* AlIn<sub>2</sub>N<sub>3</sub> (Cmc2<sub>1</sub>), vacancy on the nitrogen sublattice, 8b site (0.15, 0.18, 0.6), in equilibrium with the compound's decomposition products: r2SCAN with HSE06 band edges formation energy with Fermi level in mid gap 1.05 eV
* cation-ordered wurtzite N<sub>4</sub>WZn<sub>3</sub>: r2SCAN rms displacement along one axis at 298 K (Zn) 0.078 Å, rms displacement along one axis at 298 K (W) 0.056 Å, rms displacement along one axis at 298 K (N) 0.073 Å
* cubic NpO<sub>7</sub>P<sub>2</sub>: HSE06 calculated band gap 3.79 eV
* Ga<sub>2</sub>MgPd<sub>2</sub> (P4/mbm): r2SCAN plasma frequency 5.17 eV, rms Fermi velocity 8.31 ×10⁵ m/s, resistivity times mean free path 16.2 ×10⁻¹⁶ Ω m², lowest plasma frequency 5.16 eV, highest plasma frequency 5.18 eV, resistivity times mean free path along best axis 15.6 ×10⁻¹⁶ Ω m²